Calculated properties

When delafossite silver indium oxide (R-3m) (+1% biaxial strain in the (0001) plane) is calculated with PBEsol, the ε_zz (z normal to the (0001) plane) is -0.565 %.

We ran PBEsol on magnesium germanium nitride (MgGeN2) (P3m1) (-1.5% biaxial strain in the (0001) plane) and found that its ε_zz (z normal to the (0001) plane) is 0.714 %.

When ordered Sc0.5Al0.5N (R-3m) (-0.8% biaxial strain in the (0001) plane) is calculated with PBEsol, the ε_zz (z normal to the (0001) plane) is 0.296 %.

When ordered ZnSe0.5Te0.5 (P3m1) (+1% biaxial strain in the (0001) plane) is calculated with PBEsol, the ε_zz (z normal to the (0001) plane) is -0.576 %.